Calculated properties

1. monoclinic NbP3O9 (space group Cc, monoclinic): r²SCAN Curie temperature 6.7 K, T_MF 11 K, Curie–Weiss θ 11 K, magnon bandwidth 5.8 meV, magnon stiffness 11 meV Å², micromagnetic exchange stiffness 0.05 pJ/m
2. orthorhombic (NH4)2TiF5 (space group Pnma, orthorhombic): r2SCAN+U+rVV10 Curie temperature 0.18 K, T_MF 0.48 K, Curie–Weiss θ 0.48 K, magnon bandwidth 0.40 meV, magnon stiffness 0.38 meV Å², micromagnetic exchange stiffness 0.00 pJ/m
3. monoclinic Ni2FeSe4 (space group C2/m, monoclinic): r²SCAN Curie temperature 656 K, T_MF 811 K, Curie–Weiss θ 811 K, magnon bandwidth 163 meV
4. tetragonal Y5In2Bi (space group I4/mcm, tetragonal): r²SCAN Curie temperature 158 K, T_MF 210 K, Curie–Weiss θ 210 K, magnon bandwidth 427 meV
5. orthorhombic CsMgMoF6 (space group Imma, orthorhombic): r2SCAN+U Curie temperature 1.2 K, T_MF 4.3 K, Curie–Weiss θ 4.3 K, magnon bandwidth 1.4 meV, magnon stiffness 0.79 meV Å², micromagnetic exchange stiffness 0.01 pJ/m
6. orthorhombic Mg2GaCrN4 (space group Pmn21, orthorhombic): r²SCAN Curie temperature 51 K, T_MF 66 K, Curie–Weiss θ 66 K, magnon bandwidth 64 meV, magnon stiffness 143 meV Å², micromagnetic exchange stiffness 0.61 pJ/m
7. cubic Co5RhS8 (space group F-43m, cubic): r²SCAN Curie temperature 250 K, T_MF 301 K, Curie–Weiss θ 301 K, magnon bandwidth 102 meV
8. triclinic V6O7F5 (space group P1, triclinic): r2SCAN+U Curie temperature 257 K, T_MF 399 K, Curie–Weiss θ 328 K, magnon bandwidth 305 meV, magnon stiffness 156 meV Å², micromagnetic exchange stiffness 3.6 pJ/m
9. tetragonal VFeZn2 (space group I4/mmm, tetragonal): r²SCAN Curie temperature 1000 K, T_MF 1700 K, Curie–Weiss θ -1530 K, magnon bandwidth 612 meV
10. tetragonal Ag2CoCl4 (space group I-42m, tetragonal): r2SCAN+U+rVV10 Curie temperature 1.7 K, T_MF 2.6 K, Curie–Weiss θ 2.6 K, magnon bandwidth 1.3 meV, magnon stiffness 1.8 meV Å², micromagnetic exchange stiffness 0.01 pJ/m